First-principles data

C4H5N3 (Cmc21); r2SCAN+rVV10; formation energy relative to the convex hull: 293 meV per atom; cohesion energy: 4.67 eV atom⁻¹; D_calc: 1.42 g cm⁻³
Ca3Te2Se (P-3m1, trigonal); r2SCAN+rVV10; formation energy relative to the convex hull: 18 meV per atom; cohesion energy: 4.44 eV atom⁻¹; D_calc: 4.22 g cm⁻³; formation enthalpy with spin-orbit coupling: -2.038 eV atom⁻¹